crystal	symmetry	functional	mean Sc-site bond distance (CN = 4) [Å]
AlAsPSc	Cm	hybrid DFT (HSE06)	2.597